Computed values

r2SCAN predicts that BaZnSi3O8 (No. 2) has an O 2p PDOS per atom integrated over occupied states of 5.2 and a barycentre of the filled part of the O 2p band referenced to the valence band edge Ev of -2.83 eV. PBEsol gives SrCd2P2 (No. 164) a formation energy from the elements of -0.61 eV/atom. PBE0 predicts that lanthanum at the hafnium position next to titanium at the hafnium position in zircon-type hafnium silicate has a transition level ε(+1/+2) measured from the VBM of 0.49 eV, a transition level ε(0/+1) measured from the VBM of 0.67 eV, a transition level ε(-1/0) measured from the VBM of 1.31 eV, a transition level ε(-2/-1) measured from the VBM of 4.48 eV and a transition level ε(-3/-2) measured from the VBM of 7.02 eV. r2SCAN predicts that TiV2Cu (No. 99) has an average partial charge on titanium by Bader partitioning of 0.98 e, an average partial charge on vanadium by Bader partitioning of 0.05 e and an average partial charge on copper by Bader partitioning of -1.09 e. r2SCAN with spin–orbit coupling predicts that holes in Bi3InSe6 (No. 160) (remark: The undoped crystal's own electrons and holes change the coefficient by 10 μV/K or more up to 10¹⁸ per cm³ at 300 K, up to 10¹⁹ at 600 K and up to 10²⁰ at 900 K, and the second set's often at heavier doping and lower temperature too. Those values, of which some even have their sign reversed, hang on the gap, and on giving electrons and holes the same relaxation time. r2SCAN usually makes a gap too narrow. HSE06 gives these bands a gap of 0.29 eV) has a maximum power factor per unit relaxation time (PF/τ) for Seebeck magnitudes ≥ 100 μV/K at room temperature of 2.0 ×10¹⁰ W/(m K² s). a dielectric-dependent hybrid with spin–orbit coupling gives the CaxPb1−xHfO3 (x = 0.5)/Y0.5Bi0.5Sc0.75Lu0.25O3 heterojunction, (001) orientation, at the in-plane lattice constant of Y0.5Bi0.5Sc0.75Lu0.25O3 (remark: this method failed a lab check: barrier for electrons) a conduction band step from Ca0.5Pb0.5HfO3 to Y0.5Bi0.5Sc0.75Lu0.25O3 of -0.301 eV. r2SCAN gives NbRu2Cu (P4/mmm) a ρ × λ (worst axis) of 11.9 ×10⁻¹⁶ Ω m² and a spin polarization P of the electric current of -19 %. r2SCAN gives Pd8Al2Si (No. 12) a C46 of 15.7 GPa.